Simulation summary

A P_S center in Ga3Al2P3S3 (Pmm2) (Wyckoff site 2h, x = 0.5, y = 0.34, z = 0.73, growth conditions giving the lowest defect formation energy) was studied in r2SCAN with HSE06 band edges (remark: further charges may be stable), where its formation energy with Fermi level at valence band top (charge +1) equals 1.43 eV, its formation energy with Fermi level at valence band top (charge 0) equals 1.08 eV and its formation energy with Fermi level at valence band top (charge -1) equals 2.04 eV.

Within r2SCAN meta-GGA, HoBe13 (Fm-3c) is found to have a states at the Fermi level of 0.17 per eV per atom.

Within r2SCAN shifted to the HSE06 gap, CsNa(SH)2 (I4/m) is found to have a refractive index at long wavelengths of 1.75, an electronic permittivity of 3.05, a refractive index at 589 nm of 1.79, a birefringence at long wavelengths of 0.023, a birefringence at 589 nm of 0.024 and a Abbe number of 27.

Within r2SCAN+SOC, Mg2ScSn (P4/mmm) ((001) plane strained biaxially by +1.2%) is found to have a volume of 22.0 Å³/atom.

Within r2SCAN meta-GGA, Ca2HfO4 (Pbam) is found to have a volume of 13.1 Å³/atom.

Within r2SCAN+D3(BJ)-ATM, Ca2SiAl (Cmcm) is found to have a density of states within about 0.2 eV of the Fermi level of 0.480 states/eV per atom.

Within r2SCAN meta-GGA, the AlGaN2 (0001)–AgZn interface is found to have an interface energy of 1.00 J/m².

Within r2SCAN meta-GGA, calcium gallium sulfide (Fddd) (absolute temperature 300 K) is found to have a lattice thermal conductivity of 2.2 W/(m K), an isotopically pure lattice thermal conductivity of 2.2 W/(m K), a lattice thermal conductivity in 100 nm grains of 1.5 W/(m K), a lattice thermal diffusivity of 1.3 mm²/s, an isochoric heat capacity of 1.69 MJ/(m³ K) and a heat capacity weighted anharmonic linewidth percent of frequency of 2.0.

Within r2SCAN meta-GGA, Ca4Ag3Au (Pmm2) is found to have a mean Bader basin volume (Ca) of 15.8 Å³, a mean Bader basin volume (Ag) of 36.4 Å³ and a mean Bader basin volume (Au) of 38.2 Å³.

Within r2SCAN+rVV10 with HSE06 band edges, YCuS2 (100) [Pnma] on a gallium oxide (100) [C2/m] substrate is found to have a valence offset (film less substrate) of 2.72 eV and a conduction offset (film less substrate) of 1.21 eV.

Within r2SCAN meta-GGA, Sc6C2NS3 (C2/m) is found to have a states at the Fermi level per eV per atom of its element (Sc 3d) of 0.31, a states at the Fermi level per eV per atom of its element (C 2p) of 0.043, a states at the Fermi level per eV per atom of its element (N 2p) of 0.028 and a states at the Fermi level per eV per atom of its element (S 3p) of 0.036.

Within DFT (PBEsol), barium metaniobate (Pmma) ((001) plane strained biaxially by +2.4%) (remark: doubtful) is found to have a hole mass (harmonic mean over directions) of 2.745 m_e.